DFT results

DFT-r2SCAN predicts that nickel diselenide in C2/m, No. 12 has a nearest neighbours (Ni–Se) of 2.39 Å and a nearest neighbours (Se–Se) of 2.45 Å.